Simulation summary

At the r2SCAN+U and HSE06 level, Mg2MnO2(BO3) in Pbam shows a static dielectric constant κ of 8.9.